Simulation summary

compound; symmetry; case; theory; median mean free path of heat-carrying phonons [nm]; median v_g of heat-carrying phonons [km/s]; median phonon lifetime (heat-carrying modes) [ps]
CaNi2O4; P2/c, No. 13; at a temperature of 300 K; r2SCAN+U; 38; 4.1; 8.6
CdSiAsP; I212121, No. 24; at a temperature of 600 K; r²SCAN; 130; 2.5; 38
In2AlP3; I-4m2, No. 119; at a temperature of 300 K; r²SCAN; 530; 2.8; 180
Na2CuAs; Cmcm, No. 63; at a temperature of 300 K; r²SCAN; 12; 2.2; 5.0
NaSi; C2/c, No. 15; at a temperature of 300 K; r²SCAN; 6.2; 2.3; 2.4
Y2CSe; R3m, No. 160; at a temperature of 600 K; r²SCAN; 12; 3.0; 4.0
Sr2Mn(BO3)2; C2/m, No. 12; at a temperature of 600 K; r2SCAN+U; 5.3; 2.9; 1.6
Mg2ZnN2; C2/m, No. 12; at a temperature of 300 K; r²SCAN; 87; 3.8; 19
La3SbO4Cl4; Pmm2, No. 25; at a temperature of 300 K; r²SCAN; 8.7; 2.3; 3.9
FeOF; Pmn21, No. 31; at a temperature of 600 K; r2SCAN+U; 4.1; 3.4; 1.2
InGaAl2O6; C2/c; at 300 K; r²SCAN; 48; 3.6; 13
Mg2SnO4; Pbam; at 300 K; r²SCAN; 26; 4.1; 6.4
Zr2O(AsO4)2; Cmce; at 600 K; r²SCAN; 2.5; 2.8; 0.89
NbO2; P21/c; at 300 K; r²SCAN; 28; 3.5; 7.6
Zr4O5N2; I4cm, No. 108; at a temperature of 300 K; r²SCAN; 83; 4.4; 13
SrMgB2O5; P21/c, No. 14; at a temperature of 600 K; r²SCAN; 7.0; 2.8; 2.3